Calculated properties

| compound | space group | theory | result |
|---|---|---|---|
| ZrInBi | P4/nmm, no. 129 | r2SCAN+rVV10 | cell volume V 153.7 Å³; number of atoms in the cell 6 |
| Sc₃RhS₆ | R3̄, no. 148 | r2SCAN | volume of the unit cell (hexagonal axes, 30 atoms) 593.7 Å³; volume per atom 19.79 Å³ |
| SnSeO₅ | Pnma, no. 62 | MACE-MPA-0 (machine-learned potential) | volume of the unit cell (28 atoms) 489.2 Å³; volume per atom 17.47 Å³ |
| Zr₂Co₁₇ | R3̄m, no. 166 | r2SCAN | unit-cell volume (hexagonal axes) 686.9 Å³; number of formula units Z 3 |
| YZn2Al2 | Fmmm | r2SCAN+rVV10 | unit cell volume 359.7 Å³; number of formula units Z 4 |
| LaCCl | C2/m, no. 12 | r2SCAN+rVV10 | cell volume V 276.6 Å³; number of atoms in the cell 12; volume per atom 23.05 Å³ |
| Ti6Nb3Mn12AlSn2 | P-3m1 | r2SCAN | cell volume (24 atoms) 374.4 Å³ |
| Ga₂AlSb₃ | I4̄m2, no. 119 | r2SCAN+D3(BJ) | unit-cell volume 342.0 Å³; number of atoms in the cell 12 |